PET-OMat-S+D3(BJ) (machine-learned potential) predicts that MgPbZn₄Te₆ in P3m1 has a unit cell volume of 378.0 Å³ and a number of atoms in the cell of 12.
r²SCAN+rVV10 gives CdSn₂As in P-3m1 a unit cell volume of 242.8 Å³, a number of atoms in the cell of 8 and a volume per atom of 30.35 Å³.
r²SCAN gives ordered Rb₀.₅Na₀.₅Tl₂ in P6/mmm a unit cell volume (6 atoms) of 206.3 Å³.
GGA-PBE predicts that GeSi₂O₆ in C2 has a cell volume V of 245.6 Å³ and a number of formula units Z of 2.
r²SCAN predicts that La₈IrZn₂ in C2/m has a unit cell volume of 671.9 Å³ and a number of formula units Z of 2.
MS2 gives ordered KCd₀.₅Zn₀.₅P in P-6m2 a unit cell volume of 156.3 Å³ and a number of atoms in the cell of 6.
GGA-PBEsol predicts that LaBi₂AlO₆ in Pmn2₁ has a volume of the conventional unit cell (20 atoms) of 307.3 Å³ and a volume per atom of 15.37 Å³.
LDA gives Sr₂NF (strontium nitride fluoride) in Fd-3m a unit-cell volume (64 atoms) of 1130 Å³.
GGA-PBEsol gives Ta₅W₄Pd in P4/mmm a unit-cell volume of 165.2 Å³ and a number of formula units Z of 1.
GGA-PBEsol predicts that ZnGaAlO4 in I-4 has a cell volume V of 173.6 Å³ and a number of formula units Z of 2.
rev-vdW-DF2 predicts that ZrNiSb in Cmcm has a unit-cell volume (12 atoms) of 246.7 Å³.
PET-MAD-S 1.6 (machine-learned potential) gives In₅GaN₆ in C222 a unit cell volume of 355.4 Å³, a number of formula units Z of 2 and a volume per atom of 14.81 Å³.
r²SCAN predicts that SrLaFeN₂ in P4/nmm has a unit cell volume of 181.7 Å³, a number of atoms in the cell of 10 and a volume per atom of 18.17 Å³.
GGA-PBEsol gives Rb₂Bi₂O₅ in P1 (remark: doubtful: a reported test of magnetic order or of stability may not show what is said of it) a volume of the unit cell of 186.8 Å³ and a number of formula units Z of 1.
HSE predicts that SiC (silicon carbide) in Pbca has a cell volume V (Z = 24) of 499.7 Å³.
MACE-MPA-0 (machine-learned potential) predicts that CuAgSb₂O₄ in P1 has a unit cell volume of 139.4 Å³, a number of atoms in the cell of 8 and a volume per atom of 17.42 Å³.
HSE predicts that SnGePt₂O₈ in Immm has a unit cell volume of 256.5 Å³, a number of formula units Z of 2 and a volume per atom of 10.69 Å³.
HSE predicts that IrIn₂ in P-62m has a conventional cell volume of 172.9 Å³ and a number of atoms in the cell of 9.
r²SCAN gives YUO₄ in P4/mmm a volume of the conventional unit cell (6 atoms) of 75.82 Å³.
r²SCAN gives Y₂Au₂In₃ in C2/m a unit-cell volume (Z = 2) of 325.5 Å³.
PBE+U predicts that CdNi₃O₄ in P1 has a conventional cell volume (Z = 2) of 183.7 Å³ and a volume per atom of 11.48 Å³.
PET-OMAD-S (machine-learned potential) gives MgZn₆S₇ in R3m a unit cell volume (hexagonal axes) of 826.4 Å³, a number of atoms in the cell of 42 and a volume per atom of 19.68 Å³.
r²SCAN predicts that Cs₂RbIrO₆ in Fm-3m has a volume of the conventional unit cell of 772.0 Å³ and a number of atoms in the cell of 40.
r²SCAN+D3(BJ) predicts that C₂ClNO in P-1 (remark: doubtful) has a volume of the conventional unit cell (Z = 2) of 172.8 Å³ and a volume per atom of 17.28 Å³.